lithium tetrahydrogallate (LiGaH₄) (I4₁/a) / G₀W₀@r²SCAN (with r²SCAN's spin-orbit coupling added) / computed least direct gap by G0W0 with spin-orbit coupling: 6.16 eV / computed excess of the least direct gap over the band gap by G0W0 with spin-orbit coupling: 0.03 eV